With r²SCAN, we obtain for Ca3BiO6 (R-3) a Ca root mean square displacement (1D RMSD) at 298 K of 0.090 Å, a Bi root mean square displacement (1D RMSD) at 298 K of 0.078 Å and an O root mean square displacement (1D RMSD) at 298 K of 0.098 Å.

With r²SCAN+rVV10, we obtain for a randomly substituted solid solution of Bi2Sb6Te9 (R-3m) a V/N of 33 A^3/atom.

Calculations on Sr2Ir3Zn9 (C2/c) with r²SCAN yield a V/N of 18 A^3/atom.

With r²SCAN+rVV10, we obtain for P63/mmc BN(0001) on Cmc21 Si2N2O(010) a W_sep of 0.405 J m⁻², a shortest interatomic distance across the interface of 1.64 Å and an interface dipole Δ of -0.543 eV.